Calculated properties

At the r²SCAN level, the niobium beryllium boride NbBe4B in P-6m2 shows a formation energy of -0.20 eV per atom.